First-principles data

formula & space group & theory & remark & result \\
\hline
TaPt₄Ni₄ & I4/mmm, No. 139 & TM & another spin order may be lower & magnetic moment 1.67 μB per formula unit \\
Tl₂HgTiSe₄ & Fddd, No. 70 & r2SCAN+rVV10 & - & magnetic moment 0.00 μB per formula unit \\
NiPtF6 & R-3 & HSE & - & total magnetization per formula unit 2.0 μ_B \\
Ca₃FeTa₂O₉ & C2, No. 5 & r²SCAN & another spin order may be lower & magnetic moment per formula unit 4.00 μB \\
MgFeO2 & P4/mmm & GGA-PBEsol & another spin order may be lower & magnetic moment per formula unit 3.04 μB \\
SnSiF6 & P1 & r²SCAN & - & total magnetic moment 0.00 μB per formula unit \\
Gd₆BiO₁₂ & R3̄, No. 148 & r²SCAN & - & net moment per formula unit 41.00 μB \\
Ba₂Mg₁₄Cd₃ & R3̄m, No. 166 & r²SCAN & - & total magnetic moment 0.00 μB per formula unit \\
OsS2I12 & C2/m & rMS-RPBEl & another spin order may be lower & total magnetic moment 2.00 μB per formula unit \\
Mg₄Te₃Se & P4̄m2, No. 115 & r2SCAN+rVV10 & - & magnetic moment 0.00 μB/formula unit \\
NbCuAlH & P4/nmm, No. 129 & r²SCAN & - & net moment 0.00 μB/formula unit \\
C10H14CoN8O2 & C2/m & r2SCAN+rVV10 & - & net moment 0.00 μB/formula unit \\
hexagonal MnNiGe & - & GGA-PBE & other calculations of this phase find no net moment & total spin moment 2.89 μB/formula unit \\
FrCsTe & P6̄2m, No. 189 & r2SCAN+rVV10 & - & net moment per formula unit 0.00 μB \\
Mg₂TeI₂ & R3̄m, No. 166 & r2SCAN+rVV10 & - & total magnetic moment 0.00 μB per formula unit \\
CoZnO₂ & P3m1, No. 156 & r²SCAN & not the ground state & total magnetic moment 3.00 μB per formula unit \\
BaMnIn₂I₆ & R3, No. 146 & r2SCAN+U+rVV10 & - & net magnetic moment 0.00 μB per formula unit \\
Fe₃B₄ & Immm, No. 71 & r²SCAN & - & net moment per formula unit 0.00 μB \\
TlNiAlF₆ & P3̄1c, No. 163 & PBE+U & another spin order may be lower & magnetic moment per formula unit 2.00 μB \\
Cs₂KCl & R3̄m, No. 166 & GGA-PBE & - & magnetic moment per formula unit 0.00 μB \\
CuMg₂InSe₄ & Cm, No. 8 & r2SCAN+rVV10 & - & total magnetic moment per formula unit 0.00 μB \\
orthorhombic neodymium orthoferrite & - & LAK & in its own antiferromagnetic order; 4f moments left out & magnetic moment 0.00 μB per formula unit \\
aluminium niobate & Cm, No. 8 & r²SCAN & - & total magnetic moment 0.00 μB per formula unit \\
Th3Cu4P4O2 & I4/mmm & r²SCAN & - & net magnetic moment 0.00 μB per formula unit \\